Computed values

The (010) surface of ZnTiN2 (Pna21) (ending in ZnTiN2 over ZnTiN2, pattern: 2 of 2 that end so) was studied in DFT-r2SCAN, where its perpendicular relaxation of the outermost nitrogen atoms away from the slab's central plane equals -0.04 Å, its perpendicular relaxation of the outermost zinc atoms away from the slab's central plane equals -0.29 Å and its perpendicular relaxation of the outermost titanium atoms away from the slab's central plane equals 0.00 Å.